DFT results

Experimentally, InMnNi2 (Fm-3m) has a saturation moment per atom of 1.1 μB. According to DFT-r2SCAN, Heusler InMnNi2 has a volume magnetization μ0M of 1.03 T and a spin polarization at EF of -58 %.

According to Stillinger-Weber (force field), ordered Hg0.75Zn0.25Se0.25Te0.75 [Pmm2, orthorhombic] (+0.8% isotropic strain within the (001) plane) has an energy difference ΔE with respect to the unstrained lattice of 0.715 meV/atom and a mean in-plane normal stress in the tension-positive convention of 0.461 GPa.